Computed values

Crystal	Space group	Method	Remark	Energy of mixing from SnO2 and TiO2 in the I41/amd structure [meV/atom]
TiSnO4	I-4m2	HSE06	doubtful: it includes the strain energy of another functional's geometry	41.47